Calculated properties

rhombohedral Ti₂NiCoO₆ in No. 146 was studied in r²SCAN (remark: not the ground state), where its unit cell volume (hexagonal axes, Z = 3) equals 303.2 Å³. Within rev-vdW-DF2, BiAlO3 in P4mm is found to have a unit cell volume of 59.55 Å³ and a number of formula units Z of 1. Within PET-OMat-S+D3(BJ) (machine-learned potential), Cs2Te in Pnma is found to have a unit cell volume of 619.2 Å³ and a number of formula units Z of 4. Within r²SCAN+U, monoclinic V₄MnCoO₁₂ in No. 12 is found to have a unit-cell volume (36 atoms) of 403.2 Å³. Within r²SCAN+U+rVV10, FeCr2Br6 in Cc is found to have a unit cell volume of 936.0 Å³ and a number of atoms in the cell of 36. Within PET-MAD-S 1.6+D3(BJ) (machine-learned potential), rhombohedral La₂SeF₂Cl₂ in No. 166 is found to have a volume of the unit cell (hexagonal axes) of 466.6 Å³ and a number of atoms in the cell of 21. monoclinic AgPdLa₂ in No. 11 was studied in r²SCAN, where its unit cell volume equals 218.5 Å³ and its number of atoms in the cell equals 8. tetragonal AlW₂ in No. 140 was studied in r²SCAN+rVV10, where its unit-cell volume equals 181.1 Å³ and its number of formula units Z equals 4. Within r²SCAN, cubic Ga₂CaO₄ in No. 227 is found to have a conventional cell volume of 655.8 Å³ and a number of formula units Z of 8. Within PBEsol, Fe4CoGa in P4/mmm is found to have a unit cell volume of 67.65 Å³ and a number of formula units Z of 1. hexagonal Nb₂VN₃ in No. 189 was studied in PET-OMAD-S (machine-learned potential), where its unit cell volume equals 117.4 Å³ and its number of atoms in the cell equals 12. monoclinic KRb₃I₄ in No. 13 was studied in r²SCAN+rVV10, where its unit cell volume equals 756.2 Å³ and its number of formula units Z equals 2. rhombohedral Zn₃Mg₂S₄Se in No. 160 was studied in PBEsol, where its unit cell volume (hexagonal axes) equals 635.3 Å³ and its number of formula units Z equals 3. Within MS2, cubic AuSrBaSb in No. 216 is found to have a unit cell volume (Z = 4) of 517.3 Å³ and a volume per atom of 32.33 Å³. Within PBEsol, triclinic Al₃Pt₃PdGe in No. 1 is found to have a unit-cell volume (Z = 1) of 116.7 Å³. Ba2RhH4 in I4/mmm was studied in r²SCAN+rVV10, where its unit-cell volume equals 225.3 Å³ and its number of atoms in the cell equals 14. Within PBE, zinc-blende HgSe is found to have a unit cell volume (8 atoms) of 245.3 Å³. Ge4Te3Se in R-3m was studied in rVV10, where its unit cell volume (hexagonal axes, 48 atoms) equals 1391 Å³ and its volume per atom equals 28.98 Å³. Within r²SCAN, rhombohedral ordered Rh₂As₀.₈P₀.₂ in No. 166 is found to have a conventional cell volume (hexagonal axes) of 678.6 Å³ and a number of atoms in the cell of 45. Within r²SCAN, HfTi3N4 in Cmmm is found to have a unit cell volume of 161.1 Å³ and a number of atoms in the cell of 16. tetragonal SiP in No. 83 was studied in r²SCAN, where its unit-cell volume equals 602.4 Å³ and its number of formula units Z equals 12. Within MACE-MPA-0 (machine-learned potential), Zr2CoAu3 in P4mm is found to have a volume of the conventional unit cell of 108.3 Å³, a number of atoms in the cell of 6 and a volume per atom of 18.05 Å³. Within MACE-MPA-0 (machine-learned potential), hexagonal NiAgCo₄ in No. 187 is found to have a unit cell volume of 73.15 Å³ and a number of atoms in the cell of 6. tetragonal Tl₄NaTe₂I in No. 140 was studied in r²SCAN+rVV10, where its volume of the unit cell equals 1045 Å³ and its number of formula units Z equals 4. Ba2YCu4O8 in Cmmm was studied in RPBE, where its unit cell volume equals 432.6 Å³, its number of atoms in the cell equals 30 and its volume per atom equals 14.42 Å³. normal spinel In₂MgO₄ was studied in SevenNet-0 (machine-learned potential), where its unit cell volume equals 744.9 Å³ and its number of formula units Z equals 8. geikielite (MgTiO3) in R-3 was studied in r²SCAN+SOC, where its volume of the conventional unit cell (hexagonal axes, 30 atoms) equals 307.0 Å³. Within r²SCAN, orthorhombic WTaNaO₆ in No. 74 is found to have a unit cell volume (36 atoms) of 553.0 Å³. Within PBEsol, spinel Hf₃N₄ is found to have a unit-cell volume of 730.1 Å³ and a number of formula units Z of 8. Within PBEsol, CrB-type HfAl in Cmcm is found to have a unit-cell volume of 147.9 Å³ and a number of formula units Z of 4. Pd4In3Sb in Cmmm was studied in PBEsol, where its unit cell volume equals 306.8 Å³ and its number of atoms in the cell equals 16. Within r²SCAN, rhombohedral MoTi in No. 166 is found to have a cell volume V (hexagonal axes) of 97.19 Å³, a number of atoms in the cell of 6 and a volume per atom of 16.20 Å³.